rhombohedral Pu7O12 (space group R-3) was studied in r2SCAN+U, where its per-atom electron population of the occupied Pu(6d) states equals 1.3, its occupied Pu 6d band centre relative to EF equals -4.94 eV, its per-atom electron population of the occupied Pu(5f) states equals 5.0, its occupied Pu 5f band centre relative to EF equals -1.79 eV, its per-atom electron population of the occupied O(2p) states equals 4.7 and its occupied O 2p band centre relative to EF equals -4.34 eV.

Within PBEsol, orthorhombic Al4RhCo5WTi (space group Pmmm) is found to have a volume of 12.4 Å³ per atom.